First-principles data

With PET-MAD-S 1.6 (machine-learned potential), we obtain for Ca6SnSiNF (F-43m) (remark: doubtful: the cell and its end members may not have kept one structure) a mixing enthalpy with respect to Fm-3m Ca6Sn2NF and Fm-3m Ca6Si2NF of 5.005 meV per atom.